{"formula": "Zn3Ir2MgGe2", "sg": "P3m1", "xc": "r2SCAN", "volume of the unit cell [Å³]": 126.3, "number of atoms in the cell": 8}
{"formula": "InPd3", "sg": "R-3m", "xc": "r2SCAN", "cell volume V (hexagonal axes) [Å³]": 191.9, "number of atoms in the cell": 12}
{"formula": "ZnBaOSe", "sg": "P3m1", "xc": "PBEsol", "unit cell volume (4 atoms) [Å³]": 89.14}
{"formula": "Ga2MgLi3", "sg": "C2/m", "xc": "r2SCAN", "cell volume (24 atoms) [Å³]": 414.5}
{"formula": "Al3Ga5N3Sb3As2", "sg": "P3m1", "xc": "SevenNet-0 (machine-learned potential)", "unit cell volume [Å³]": 329.3, "number of atoms in the cell": 16, "volume per atom [Å³]": 20.58}
{"formula": "WVN", "sg": "P31m", "xc": "r2SCAN+rVV10", "unit-cell volume [Å³]": 101.4, "number of formula units Z": 3}
{"formula": "Pb3SnHg4S4", "sg": "P3m1", "xc": "PET-OMAD-S (machine-learned potential)", "unit cell volume [Å³]": 309.9, "number of formula units Z": 1}
{"formula": "zinc-blende ZnS", "sg": "F-43m", "xc": "HSE06", "cell volume V [Å³]": 159.8, "number of formula units Z": 4}
{"formula": "Ti5In2", "sg": "C2/m", "xc": "PET-OMat-S (machine-learned potential)", "unit cell volume [Å³]": 257.5, "number of formula units Z": 2}
{"formula": "Cd5MgS4Te2", "sg": "P1", "xc": "HSE06", "unit cell volume [Å³]": 335.6, "number of formula units Z": 1}
{"formula": "Y5P4Se", "sg": "C2/m", "xc": "r2SCAN", "cell volume V (20 atoms) [Å³]": 461.8, "volume per atom [Å³]": 23.09}
{"formula": "PdAsSe", "sg": "P213", "xc": "PET-MAD-S 1.6 (machine-learned potential)", "cell volume V (12 atoms) [Å³]": 232.4, "volume per atom [Å³]": 19.37}
{"formula": "CaSn2Ge2", "sg": "P-3m1", "xc": "revPBE+D3(BJ)", "unit cell volume (5 atoms) [Å³]": 125.6, "volume per atom [Å³]": 25.13}
{"formula": "ordered SnTe0.5S0.5", "sg": "R-3m", "xc": "r2SCAN+rVV10", "unit cell volume (hexagonal axes) [Å³]": 332.5, "number of atoms in the cell": 12}
{"formula": "Nb5Ge4", "sg": "Pnma", "xc": "r2SCAN", "volume of the unit cell (36 atoms) [Å³]": 603.0, "volume per atom [Å³]": 16.75}
{"formula": "Ni6Pt3PdCo6", "sg": "Fmm2", "xc": "EAM (force field)", "unit cell volume [Å³]": 752.5, "number of formula units Z": 4, "volume per atom [Å³]": 11.76}